GeSiB5 (space group C2); r2SCAN+rVV10; ΔEf 0.09 eV per atom
MgLaCuGa2 (space group I-4m2); MACE-MPA-0 (machine-learned potential); minimum optical phonon frequency ω_min at the Γ point (imaginary modes negative) 67.02 cm^-1
TiLa6Ge2S14 (space group P3); r2SCAN; minimum Ge–S interatomic distance 2.18 Å; minimum Ti–S interatomic distance 2.59 Å; minimum La–S interatomic distance 2.86 Å
PtNi2Ti2 (space group P4/mbm); r2SCAN; orbital-resolved DOS at EF for Ti 3d (eV⁻¹ per Ti atom) 0.75; orbital-resolved DOS at EF for Ni 3d (eV⁻¹ per Ni atom) 0.30; orbital-resolved DOS at EF for Pt 5d (eV⁻¹ per Pt atom) 0.13
SnRa2O4 (space group I4/mmm); r2SCAN; mh* (ab plane) 2.0 m_e; hole effective mass along c 1.2 m_e
SnIn2K2O6 (space group C2/m); r2SCAN; density 5.09 g/cm^3; cohesive energy of the solid 4.28 eV per atom
AgRbCsAs (space group P2_1/m); r2SCAN+rVV10; ΔEf -0.48 eV per atom
TiSnS2Se2 (space group Pm); HSE06+D3(BJ) (remark: without LO-TO splitting); ω_max(Γ) 361 cm^-1
SrPbGeO5 (space group C2/c); r2SCAN; electric field gradient Vzz at Ge 2.51 ×10²¹ V/m²; germanium electric field gradient (EFG) asymmetry parameter 0.56; abs(CQ) for Ge 11.9 MHz; frequency of the uppermost Ge NQR line 1.93 MHz
cubic CdF2; RPBE; TO(Γ) frequency 168 cm^-1; vs measured: zone-centre TO phonon 206 cm⁻¹ (fluorite, 298 K)
V2TiAg2S6 (space group C2/m); r2SCAN; ΔEf -0.98 eV per atom
Ni5Mg7La (space group Imm2); r2SCAN; real part ε1 of the complex permittivity for 633 nm light -6.3; ε″(633 nm) 16